Calculated properties

PBEsol+DMFT gives Sc₃CoCu₂Al₃ in P6̄2m a γ of 23.535 mJ/(mol K²).